DFT results

Task: estimate the r2SCAN+U result for BaSrCoO4 (No. 11).
Answer: calculated band gap 1.9 eV